Computed values

TiIrP (F-43m) was studied in WC, where its lowest optical phonon at the zone centre (negative if imaginary) equals 257.3 cm⁻¹.

CrCuS₃Sr (P2₁/m, No. 11) was studied in r²SCAN shifted to the HSE06 gap, where its refractive index at long wavelengths equals 2.70, its electronic permittivity equals 7.29, its refractive index at 589 nm equals 3.09, its birefringence at long wavelengths equals 0.236, its birefringence at 589 nm equals 0.449 and its onset of direct absorption at 1 per μm equals 1.64 eV.

Within RPBE, a (0001)-oriented surface of Al₅Co₂ (P6₃/mmc, No. 194) is found to have an adsorption energy of O by RPBE of -1.60 eV, an adsorption energy of N by RPBE of -0.54 eV and an adsorption energy of N less that of O by RPBE of 1.059 eV.

Cs3HSe2O8 (C2/m) was studied in DFT-r2SCAN, where its field gradient Vzz (H) equals -0.34 ×10²¹ V/m², its field gradient's asymmetry (H) equals 0.58, its quadrupole coupling size (H) equals 0.023 MHz, its highest NQR line (H) equals 0.021 MHz, its field gradient Vzz (Se) equals 6.86 ×10²¹ V/m² and its field gradient's asymmetry (Se) equals 0.11.

A (1̄11)-oriented surface of CuNdO₈W₂ (P1̄, No. 2) (top layer O, then O, from the bulk band edges) was studied in DFT-r2SCAN (remark: 4f levels left out), where its surface ionization energy equals 5.8 eV.

Within DFT-PBEsol, GeNi₇ (Fm3̄m, No. 225) is found to have a plasma energy (carriers by spin, majority) of 2.6 eV, a states at Fermi level (carriers by spin, majority) of 0.19 per eV per atom, an electron phonon coupling lambda (carriers by spin, majority) of 0.07, a transport electron phonon coupling (carriers by spin, majority) of 0.072, a plasma energy (carriers by spin, minority) of 2.8 eV and a states at Fermi level (carriers by spin, minority) of 1.31 per eV per atom.

L12 Pt₃Sn was studied in rev-vdW-DF2, where its lowest optical phonon at the zone centre (negative if imaginary) equals 82.21 cm⁻¹.

Within DFT-r2SCAN, FeGeP₆ (C2/m, No. 12) is found to have an interband ε2 (3 eV) of 21 and an interband ε2 (5 eV) of 17.

Within r²SCAN+D3(BJ)-ATM, BaO₃Sn₂ (C2/c, No. 15) (+0.75% shear, axes [001] and [010]) is found to have a computed band gap of 1.4 eV.

Within r²SCAN with HSE06 band edges, germanium replacing phosphorus (Ge_P) in P₄RuSi₄ (P1, No. 1) (Wyckoff site 1a, (x, y, z) = (0.34, 0.23, 0.76), atomic chemical potentials minimizing the defect formation energy) is found to have a formation energy with Fermi level at valence band top (charge -1) of 2.05 eV.

Mg4PtCu (I422) was studied in DFT-r2SCAN, where its permittivity at 633 nm (ε1) equals -18 and its permittivity at 633 nm (ε2) equals 16.

La2YGe2 (P4/mbm) was studied in DFT-r2SCAN, where its mean Bader basin volume (La) equals 24.5 Å³, its mean Bader basin volume (Y) equals 24.0 Å³ and its mean Bader basin volume (Ge) equals 33.7 Å³.